First-principles data

At the HSEsol level, B1 KI shows a TO phonon at Γ of 99.1 cm⁻¹. In experiments on KI (Fm-3m), the zone-centre TO phonon is 101 cm⁻¹ (table mostly at 300 K).
According to vdW-DF-cx, rock-salt EuSe (space group Fm-3m, #225) has a TO phonon at Γ of 150 cm⁻¹. In the lab, EuSe (Fm-3m) shows a zone-centre TO phonon of 134 cm⁻¹ (cubic, 2 K, IR measurement).